Computed values

Within PBEsol, Ge2HfTiO6 (space group Amm2, no. 38) is found to have a unit cell volume of 258.3 Å³, a number of atoms in the cell of 20 and a volume per atom of 12.92 Å³.
Within r2SCAN, hexagonal zinc(II) sulfide is found to have a unit cell volume (Z = 2) of 78.36 Å³.
Ti4VGe3 (space group I4/mcm) was studied in PBEsol, where its volume of the unit cell equals 480.6 Å³ and its number of formula units Z equals 4.
MgOsO4 (space group Cmmm, no. 65) was studied in r2SCAN, where its cell volume V equals 130.0 Å³ and its number of atoms in the cell equals 12.
GaHfNBr (space group Pmmn, no. 59) was studied in r2SCAN+rVV10, where its volume of the conventional unit cell equals 189.1 Å³ and its number of formula units Z equals 2.
Within r2SCAN+rVV10, CaGe2P2 (space group R-3m, no. 166) is found to have a volume of the conventional unit cell (hexagonal axes) of 306.4 Å³ and a number of atoms in the cell of 15.
Al5GaPN2Sb3 (space group Cm) was studied in SG4, where its unit-cell volume equals 473.0 Å³ and its number of atoms in the cell equals 24.
Ca6SnGeO2 (space group P4/mmm) was studied in LDA, where its unit cell volume equals 205.9 Å³, its number of formula units Z equals 1 and its volume per atom equals 20.59 Å³.